At the r2SCAN+SOC level, the (11-20) surface of YSc2Pd4Zn (space group R-3m) (9.1 Å film) shows a work function of 3.6 eV.
According to DFT (r2SCAN), CoRh4ZnGa2 (space group P4/mmm) has a field gradient Vzz (Zn) of -0.10 ×10²¹ V/m², a field gradient's asymmetry (Zn) of 0.00, a quadrupole coupling size (Zn) of 0.304 MHz and a highest NQR line (Zn) of 0.091 MHz.
At the DFT (PBEsol) level, Co1 Hf1 Ir1 Sc1 (space group F4̄3m) shows a volume of 16 Å³ per atom.
According to DFT (PBEsol), HgBr3 (space group C2) has a formation energy of -0.5 eV per atom.
According to DFT (r2SCAN), Co1 Ge1 Li2 S4 (space group Pc) (at 600 K) has a median free path (heat carriers) of 43 nm, a median speed (heat carriers) of 2.4 km/s and a median lifetime (heat carriers) of 17 ps.
At the r2SCAN+rVV10 level, GaAlSb2 (space group P-4m2) shows a rms displacement at 298 K (Ga, c) of 0.108 Å, a rms displacement at 298 K (Ga, perpendicular to c) of 0.106 Å, a rms displacement at 298 K (Al, c) of 0.104 Å, a rms displacement at 298 K (Al, perpendicular to c) of 0.106 Å, a rms displacement at 298 K (Sb, c) of 0.098 Å and a rms displacement at 298 K (Sb, perpendicular to c) of 0.099 Å.
According to DFT (r2SCAN), Ag1 Ba3 Pt8 (space group R3m) has a reflectance (450 nm) of 46 %, a reflectance (550 nm) of 56 %, a reflectance (633 nm) of 57 % and a reflectance (650 nm) of 56 %.
According to DFT (r2SCAN), Rh2CrGa (space group Fm-3m) has a volume of 14 Å³ per atom.
At the DFT (r2SCAN) level, Rh5AgZn6 (space group Immm) shows a theoretical band gap of 0.0 eV.
At the hybrid DFT (HSE06) level, Cr1 O6 Ti1 W1 (space group P4₂nm) shows a theoretical band gap of 1.1 eV.
At the r2SCAN+rVV10 level, P63/mmc MoS2(0001) on P-31m SrSb2O6(11-20) shows a work of separation of 0.342 J/m², a shortest distance across of 2.97 Å and an interface dipole of -0.237 eV.
According to hybrid DFT (HSE06), Hf1 N4 Na2 U1 (space group P2/m) has a theoretical least direct gap of 2.37 eV, a theoretical band gap with spin-orbit coupling of 2.05 eV and a theoretical least direct gap with spin-orbit coupling of 2.28 eV.
According to r2SCAN with HSE06's shift, amorphous La₀.₉Al₀.₁O₁.₀₉₁N₀.₂₇₃ (remark: a learned potential made the glass) has a theoretical Tauc gap of 3.321 eV and a refractive index at 633 nm of 2.210.
According to PBEsol+DMFT, Ca2 Co2 N1 Si1 (space group Immm) (-1.5% biaxial strain in the (010) plane) has a largest lasting moment of a d shell in the paramagnet of 0.208 μB, a largest instantaneous moment of a d shell of 1.399 μB and a mass enhancement of the quasiparticles of 1.422.
According to DFT (r2SCAN), Ga2 Rh3 Ti3 (space group R3m) has a log moment slope with log volume of 0.43 and a hydrostatic bulk modulus of 183 GPa.
According to DFT (r2SCAN), C1 Hf1 N1 Zr1 (space group P4/mmm) has an elastic Debye temperature of 633.3 K.
At the DFT (r2SCAN) level, the (112̄0) facet of Na2 O11 Sb4 (space group R3̄c) shows a surface energy of 1.3 J/m².
At the DFT (r2SCAN) level, ordered Mg₀.₂₅Cd₀.₇₅S (space group P4̄3m) (-1.6% biaxial strain in the (001) plane) shows a lowest optical phonon at the zone centre (negative if imaginary) of 53.03 cm⁻¹.
According to DFT (r2SCAN), the (110) facet of Cr1 Ge1 (space group P2₁3) (top layer Ge, then Cr1 Ge1) has a surface energy of 1.0 J/m².
According to r2SCAN + SOC, Bi2 Ca2 O7 (space group Imma) (remark: The undoped crystal's own electrons and holes change the coefficient by 10 μV/K or more up to 10¹⁹ per cm³ at 900 K, and the second set's often at heavier doping and lower temperature too. Those values, of which some even have their sign reversed, hang on the gap, and on giving electrons and holes the same relaxation time. r2SCAN usually makes a gap too narrow. HSE06 gives these bands a gap of 1.93 eV) has a undoped conductivity over relaxation time (a, 600 K) of 0.00051 ×10¹⁸ per Ω m s, a undoped conductivity over relaxation time (a, 900 K) of 0.026 ×10¹⁸ per Ω m s, a undoped conductivity over relaxation time (b, 600 K) of 0.00061 ×10¹⁸ per Ω m s, a undoped conductivity over relaxation time (b, 900 K) of 0.030 ×10¹⁸ per Ω m s, a undoped conductivity over relaxation time (c, 600 K) of 0.00060 ×10¹⁸ per Ω m s and a undoped conductivity over relaxation time (c, 900 K) of 0.029 ×10¹⁸ per Ω m s.
At the r2SCAN+rVV10 level, orthorhombic V₂O₅ (space group Pmmn) shows a mean phonon frequency (V) of 367 cm-1 and a mean phonon frequency (O) of 448 cm-1.
According to DSH, P_S (site 1 of 7) in Mg2 S7 Se1 Zn6 (space group Pm) (1 in 14) has a theoretical gap between filled and empty levels of 0.000 eV.
According to DFT (r2SCAN), Ni1 Si3 Zr3 (space group C2/m) has an elastic constant (C11) of 295 GPa, an elastic constant (C12) of 110 GPa, an elastic constant (C13) of 86.5 GPa, an elastic constant (C22) of 249 GPa, an elastic constant (C23) of 109 GPa and an elastic constant (C33) of 277 GPa.
According to PBE0, Pb2 S1 Sn4 Te5 (space group P3m1) (+1.5% uniaxial strain along [11-20]) has a theoretical smallest direct gap of 1.127 eV.